{"formula": "tungstenite (WS2)", "sg": "P63/mmc, No. 194", "case": "for T = 600 K", "xc": "r²SCAN+rVV10", "median mean free path of heat-carrying phonons [nm]": 160, "v_median of heat-carrying phonons [km s⁻¹]": 3.0, "thermal-conductivity-weighted median phonon lifetime [ps]": 30}